{"compound": "LaB6", "space_group": "Pm-3m", "method": "PBEsol, quasi-harmonic to first order, at constant pressure", "C_p at 300 K (PBEsol) [J/(mol K)]": 97.3, "experiment": "heat capacity 96.9 J/(mol K) (298.15 K)"}
{"compound": "NbP2 (niobium diphosphide)", "space_group": "C2/m", "method": "PBEsol, quasi-harmonic to first order, at constant pressure", "C_p at 300 K (PBEsol) [J/(mol K)]": 64.5}
{"compound": "Ru2PmP2", "space_group": "I4/mmm", "method": "PBEsol, quasi-harmonic to first order, at constant pressure", "C_p at 300 K (PBEsol) [J/(mol K)]": 114.5}
{"compound": "RbCsGeF6", "space_group": "P3m1", "method": "PBEsol, quasi-harmonic to first order, at constant pressure, with the electrons' part, if any", "C_p at 300 K (PBEsol) [J/(mol K)]": 198.9}
{"compound": "Ni2Fe3B4", "space_group": "Immm", "method": "PBEsol, quasi-harmonic to first order, at constant pressure, with the electrons' part, if any", "C_p at 300 K (PBEsol) [J/(mol K)]": 175.5}
{"compound": "Y4H5", "space_group": "P-42m", "method": "PBEsol, quasi-harmonic to first order, at constant pressure", "C_p at 300 K (PBEsol) [J/(mol K)]": 123.3}
{"compound": "MgAl2S4 (magnesium thioaluminate)", "space_group": "I-42m", "method": "PBEsol, quasi-harmonic to first order, at constant pressure", "C_p at 300 K (PBEsol) [J/(mol K)]": 149.1}
{"compound": "antiperovskite CdNi3N", "method": "PBEsol, quasi-harmonic to first order, at constant pressure", "C_p at 300 K (PBEsol) [J/(mol K)]": 113.5}
{"compound": "In4IrBa", "space_group": "Pmma", "method": "PBEsol, quasi-harmonic to first order, at constant pressure, with the electrons' part, if any", "C_p at 300 K (PBEsol) [J/(mol K)]": 150.6}
{"compound": "TbKO2", "space_group": "R-3m", "method": "PBEsol, quasi-harmonic to first order, at constant pressure, with the electrons' part, if any", "C_p at 300 K (PBEsol) [J/(mol K)]": 88.8}
{"compound": "Sc4Ir7Si6", "space_group": "Im-3m", "method": "PBEsol, quasi-harmonic to first order, at constant pressure, with the electrons' part, if any", "C_p at 300 K (PBEsol) [J/(mol K)]": 391}
{"compound": "Cu4Zr3Ge2", "space_group": "P-62m", "method": "PBEsol, quasi-harmonic to first order, at constant pressure", "C_p at 300 K (PBEsol) [J/(mol K)]": 216.9}
{"compound": "LuNiCd7", "space_group": "Cmcm", "method": "PBEsol, quasi-harmonic to first order, at constant pressure, with the electrons' part, if any", "C_p at 300 K (PBEsol) [J/(mol K)]": 233.1}
{"compound": "AgNa3O2", "space_group": "Ibam", "method": "PBEsol, quasi-harmonic to first order, at constant pressure", "C_p at 300 K (PBEsol) [J/(mol K)]": 138.0}
{"compound": "Co12GdB6", "space_group": "R-3m", "method": "PBEsol, quasi-harmonic to first order, at constant pressure, with the electrons' part, if any", "C_p at 300 K (PBEsol) [J/(mol K)]": 393}
{"compound": "B2 ZnAu", "space_group": "Pm-3m", "method": "PBEsol, quasi-harmonic to first order, at constant pressure", "C_p at 300 K (PBEsol) [J/(mol K)]": 52.8, "experiment": "heat capacity 52.6 J/(mol K) (298 K)"}
{"compound": "Mo2SmSi2C", "space_group": "P4/mmm", "method": "PBEsol, quasi-harmonic to first order, at constant pressure", "C_p at 300 K (PBEsol) [J/(mol K)]": 130.8}
{"compound": "Mo3K2As3", "space_group": "P-6m2", "method": "PBEsol, quasi-harmonic to first order, at constant pressure, with the electrons' part, if any", "C_p at 300 K (PBEsol) [J/(mol K)]": 196.0}
{"compound": "Mo3P5", "space_group": "P-6m2", "method": "PBEsol, quasi-harmonic to first order, at constant pressure, with the electrons' part, if any", "C_p at 300 K (PBEsol) [J/(mol K)]": 166.4}
{"compound": "DyIrSi2", "space_group": "Cmcm", "method": "PBEsol, quasi-harmonic to first order, at constant pressure, with the electrons' part, if any", "C_p at 300 K (PBEsol) [J/(mol K)]": 92.4}
{"compound": "rock-salt PaAs", "method": "PBEsol, quasi-harmonic to first order, at constant pressure", "C_p at 300 K (PBEsol) [J/(mol K)]": 50.0}
{"compound": "Bi3PdZr5", "space_group": "P63/mcm", "method": "PBEsol, quasi-harmonic to first order, at constant pressure, with the electrons' part, if any", "C_p at 300 K (PBEsol) [J/(mol K)]": 225.0}
{"compound": "rhombohedral CaC6", "method": "PBEsol, quasi-harmonic to first order, at constant pressure", "C_p at 300 K (PBEsol) [J/(mol K)]": 84.7}
{"compound": "Ga2ZnPdLi2", "space_group": "P-3m1", "method": "PBEsol, quasi-harmonic to first order, at constant pressure, with the electrons' part, if any", "C_p at 300 K (PBEsol) [J/(mol K)]": 141.6}
{"compound": "TmSm", "space_group": "Fd-3m", "method": "PBEsol, quasi-harmonic to first order, at constant pressure", "C_p at 300 K (PBEsol) [J/(mol K)]": 51.6}
{"compound": "ZrAs (zirconium monoarsenide)", "space_group": "Fm-3m", "method": "PBEsol, quasi-harmonic to first order, at constant pressure", "C_p at 300 K (PBEsol) [J/(mol K)]": 48.6}
{"compound": "AlTc2Ti", "space_group": "Fm-3m", "method": "PBEsol, quasi-harmonic to first order, at constant pressure", "C_p at 300 K (PBEsol) [J/(mol K)]": 96.0}
{"compound": "schiavinatoite (NbBO4)", "method": "PBEsol, quasi-harmonic to first order, at constant pressure", "C_p at 300 K (PBEsol) [J/(mol K)]": 91.2}
{"compound": "rock-salt scandium antimonide (ScSb)", "method": "PBEsol, quasi-harmonic to first order, at constant pressure", "C_p at 300 K (PBEsol) [J/(mol K)]": 48.4}
{"compound": "Nb3AuZn", "space_group": "P213", "method": "PBEsol, quasi-harmonic to first order, at constant pressure, with the electrons' part, if any", "C_p at 300 K (PBEsol) [J/(mol K)]": 123.0}
{"compound": "Zr7B10N2", "space_group": "R-3m", "method": "PBEsol, quasi-harmonic to first order, at constant pressure, with the electrons' part, if any", "C_p at 300 K (PBEsol) [J/(mol K)]": 317}
{"compound": "K3Cu3P2", "space_group": "R-3m", "method": "PBEsol, quasi-harmonic to first order, at constant pressure, with the electrons' part, if any", "C_p at 300 K (PBEsol) [J/(mol K)]": 195.2}